{"formula": "FrPaZrTe5", "sg": "Pmma", "xc": "r2SCAN+rVV10", "average Bader charge of Fr [e]": 0.79, "average Bader charge of Pa [e]": 1.86, "average Bader charge of Zr [e]": 1.57, "average Bader charge of Te [e]": -0.84}
{"formula": "Sc6As3PS2", "sg": "#12", "xc": "r2SCAN meta-GGA", "ε_2^inter(3 eV)": 9.9, "ε_2^inter(5 eV)": 8.3}
{"formula": "Ti3Rh5", "sg": "#123", "xc": "SevenNet-l3i5 (machine-learned potential)", "remark": "doubtful: it relaxed to a cell whose proportions differ from the given one's by over 8%", "VRH shear modulus G [GPa]": 37.42, "E_Hill [GPa]": 103.7, "c11 [GPa]": 177.8, "c12 [GPa]": 120.2, "c13 [GPa]": 146.2, "c33 [GPa]": 196.8}
{"formula": "TiPd8Zn2", "sg": "#12", "xc": "r2SCAN meta-GGA", "unscreened intraband plasma energy [eV]": 3.10, "lowest bare plasma energy over all polarisations [eV]": 2.53, "−Re(ε)/Im(ε) at a wavelength of 633 nm": 0.30, "solar absorptance of an opaque sample [%]": 34, "T_vis of a 10 nm film [%]": 15, "hyperbolic bandwidth [eV]": 0.00}